Computed values

C₆HfNb₂Ta₃ in P3m1, no. 156 | PBEsol | volume 11 Å³/atom
Ge₂NiSr in Cmcm, no. 63 | r2SCAN | TCR at 300 K 0.35 % per K | resistivity ρ at T = 77 K 4.8 μΩ·cm | electrical resistivity ρ at 300 K of a 8 nm wire oriented along the most favourable of the three axes 30 μΩ·cm | current-weighted carrier mean free path ℓ (300 K) 5.4 nm | Drude scattering time τ at 300 K 8.7 fs | electron thermal conductivity ke at 300 K (WF law) 27 W m-1 K-1
Ba₂O₂RuSe₂(001) surface in C2/m, no. 12, terminated by BaSe over O, from the bulk band edges | HSE06 | surface ionisation energy 3.9 eV
C₂N₃Nb₆O in Cm, no. 8, (001) in-plane biaxial strain of +1.2% | r²SCAN+SOC | electronic DOS in a window of about ±0.4 eV centered on the Fermi energy 0.149 states/eV per atom | E_strained − E_unstrained 5.669 meV per atom | mean in-plane stress σ∥ (positive = tensile) 6.387 GPa